| Compound | Space group | System | Method | Remark | Result |
|---|---|---|---|---|---|
| silver magnesium tin sulfide (Ag2MgSnS4) | I-4, tetragonal | nitrogen on the sulfur site (N_S) | DD-RSH-CAM | - | acceptor ionization energy (0/−) 1.20 eV; (0/−) acceptor level below the conduction band 1.34 eV |
| tetragonal double perovskite GaSr2SbO6 | - | antimony on the gallium site (Sb_Ga) | DFT-HSE06 | further charges may be stable | (2+/+) double donor level above the valence band 3.18 eV; (2+/+) double donor level below the conduction band 0.05 eV; (+/0) donor level above the valence band 3.22 eV; donor ionization energy (+/0) 0.01 eV |
| yttrium molybdenum oxide (Y2Mo3O12) | P-421m, tetragonal | interstitial yttrium (Y_i) | r2SCAN with HSE06 band edges | - | (3+/2+) triple donor level above the valence band 3.56 eV; (3+/2+) triple donor level below the conduction band 1.47 eV; (2+/+) double donor level above the valence band 4.29 eV; (2+/+) double donor level below the conduction band 0.73 eV; (+/0) donor level above the valence band 4.35 eV; donor ionization energy (+/0) 0.67 eV |
| InBr3 | R-3 | interstitial Cu | DFT-HSE06 | - | (2+/+) double donor level above the valence band 0.84 eV; (2+/+) double donor level below the conduction band 2.97 eV |
| lanthanum bismuth telluride (LaBi3Te6) | P21/m, monoclinic | missing lanthanum atom (v_La) | r2SCAN+rVV10 with HSE06 band edges | further charges may be stable | (+/−) transition level above the valence band 0.06 eV; (+/−) transition level below the conduction band 1.07 eV; (−/3−) transition level above the valence band 0.30 eV; (−/3−) transition level below the conduction band 0.83 eV |
| tantalum ruthenium antimonide (TaRuSb) | F-43m, cubic | hydrogen interstitial defect (H_i) | DFT-HSE06 | - | (+/0) donor level above the valence band 1.29 eV; donor ionization energy (+/0) 0.00 eV |
| AsS | Pbcn, orthorhombic | phosphorus on the sulfur site (P_S), 8d site (0.12, 0.07, 0.67) | DFT-HSE06 | - | (+/−) transition level above the valence band 0.19 eV; (+/−) transition level below the conduction band 1.02 eV |
| magnesium cadmium sulfide (MgCd2S3) | Imm2, orthorhombic | missing sulfur atom (v_S), Wyck. 4d, x/a = 0, y/b = 0.16, z/c = 0.24 | r2SCAN with HSE06 band edges | - | (2+/0) transition level above the valence band 1.46 eV; (2+/0) transition level below the conduction band 1.32 eV |